C15 Co2Hf, (110) surface, top layer half a layer of Co, then HfCo by DFT (r2SCAN) → directionally averaged tensile surface stress 1.6 N/m
Cu5Mo in P4/mmm by DFT (r2SCAN) → EFG Vzz (Mo) -2.55 ×10²¹ V/m², asymmetry parameter η of the Mo EFG tensor 0.00, unsigned quadrupole coupling constant (QCC) of Mo 1.36 MHz, highest Mo NQR frequency 0.407 MHz
β′-MoO3 by r2SCAN+rVV10 (remark: doubtful: it includes the strain energy of another functional's geometry) → formation enthalpy -2.10 eV/atom; vs experiment: MoO3 (orthorhombic MoO3 type, Pnma): formation enthalpy -180.3 kcal/mol, or -1.955 eV/atom (298 K)
MgBeS2 in Pna21, P on S's site by the study of a defect (r2SCAN, against HSE06's band edges) → defect formation energy E_f (EF at midgap, most favorable chemical potentials) 0.83 eV